Computed values

formula & symmetry & method & result \\
\hline
hexagonal LaNiP & P-6m2, no. 187 & r2SCAN & energy above hull 19 meV/atom; cohesive energy 5.25 eV/atom; states at Fermi level 0.44 per eV per atom; unenhanced Sommerfeld coefficient 3.12 mJ/(mol K²); density 6.60 g/cm³ \\
cubic RhIrGaAl & F-43m, no. 216 & r2SCAN & energy above hull 41 meV/atom; cohesive energy 5.59 eV/atom; states at Fermi level 0.34 per eV per atom; unenhanced Sommerfeld coefficient 3.24 mJ/(mol K²); density 12.05 g/cm³; formation energy with spin-orbit coupling -0.826 eV/atom \\
orthorhombic La3Ir2Zn9 & Immm, no. 71 & r2SCAN & energy above hull 61 meV/atom; cohesive energy 3.22 eV/atom; states at Fermi level 0.57 per eV per atom; unenhanced Sommerfeld coefficient 18.9 mJ/(mol K²); density 8.75 g/cm³; formation energy with spin-orbit coupling -0.414 eV/atom \\
YNi2Al & Pmmn & r2SCAN & energy above hull 37 meV/atom; cohesive energy 4.78 eV/atom; states at Fermi level 0.61 per eV per atom; unenhanced Sommerfeld coefficient 5.76 mJ/(mol K²); density 5.80 g/cm³ \\
Ba3Ca2Mg7 & R-3m & r2SCAN & energy above hull 53 meV/atom; cohesive energy 1.90 eV/atom; states at Fermi level 0.99 per eV per atom; unenhanced Sommerfeld coefficient 28.1 mJ/(mol K²); density 2.60 g/cm³ \\
monoclinic Pu2MnSi2 & C2/m, no. 12 & r2SCAN & energy above hull 0.0 meV/atom; cohesive energy 4.40 eV/atom; states at Fermi level 0.78 per eV per atom; unenhanced Sommerfeld coefficient 9.15 mJ/(mol K²); density 9.79 g/cm³; formation energy with spin-orbit coupling -0.591 eV/atom \\
monoclinic Rb4TeI7 & C2/m, no. 12 & r2SCAN+rVV10 & energy above hull 104 meV/atom; cohesive energy 2.44 eV/atom; states at Fermi level 0.20 per eV per atom; unenhanced Sommerfeld coefficient 5.5 mJ/(mol K²); density 3.91 g/cm³; formation energy with spin-orbit coupling -1.097 eV/atom \\
cubic Sc4Ru7As6 & Im-3m, no. 229 & r2SCAN & energy above hull 0.0 meV/atom; cohesive energy 5.42 eV/atom; states at Fermi level 0.57 per eV per atom; unenhanced Sommerfeld coefficient 22.6 mJ/(mol K²); density 8.35 g/cm³ \\
3R-tantalum carbosulfide (Ta2CS2) & R-3m, no. 166 & r2SCAN+rVV10 & energy above hull 15 meV/atom; cohesive energy 7.19 eV/atom; states at Fermi level 0.27 per eV per atom; unenhanced Sommerfeld coefficient 3.20 mJ/(mol K²); density 9.12 g/cm³; formation energy with spin-orbit coupling -1.075 eV/atom \\
tetragonal YSc2Pt3 & P4/mmm, no. 123 & r2SCAN & energy above hull 44 meV/atom; cohesive energy 6.16 eV/atom; states at Fermi level 0.57 per eV per atom; unenhanced Sommerfeld coefficient 8.04 mJ/(mol K²); density 11.25 g/cm³; formation energy with spin-orbit coupling -1.264 eV/atom \\
orthorhombic LaNiAl4 & Pmma, no. 51 & r2SCAN & energy above hull 79 meV/atom; cohesive energy 4.33 eV/atom; states at Fermi level 0.60 per eV per atom; unenhanced Sommerfeld coefficient 8.52 mJ/(mol K²); density 4.61 g/cm³ \\
tetragonal Sc2NiCuC & P4/mmm, no. 123 & r2SCAN & energy above hull 106 meV/atom; cohesive energy 5.22 eV/atom; states at Fermi level 0.61 per eV per atom; unenhanced Sommerfeld coefficient 7.20 mJ/(mol K²); density 5.05 g/cm³ \\
monoclinic Sc2CrMn3 & C2, no. 5 & r2SCAN & energy above hull 18 meV/atom; cohesive energy 3.62 eV/atom; states at Fermi level 0.82 per eV per atom; unenhanced Sommerfeld coefficient 11.58 mJ/(mol K²); density 4.83 g/cm³ \\
tetragonal Ba4ZnIn3 & P4/mmm, no. 123 & r2SCAN & energy above hull 63 meV/atom; cohesive energy 2.53 eV/atom; states at Fermi level 0.76 per eV per atom; unenhanced Sommerfeld coefficient 14.32 mJ/(mol K²); density 5.29 g/cm³ \\
Ca4IrSn & C2/c & r2SCAN & energy above hull 39 meV/atom; cohesive energy 3.65 eV/atom; states at Fermi level 0.60 per eV per atom; unenhanced Sommerfeld coefficient 8.46 mJ/(mol K²); density 4.39 g/cm³; formation energy with spin-orbit coupling -0.520 eV/atom \\
cubic La6In2CN & Fm-3m, no. 225 & r2SCAN & energy above hull 0.0 meV/atom; cohesive energy 4.83 eV/atom; states at Fermi level 0.46 per eV per atom; unenhanced Sommerfeld coefficient 10.8 mJ/(mol K²); density 6.42 g/cm³ \\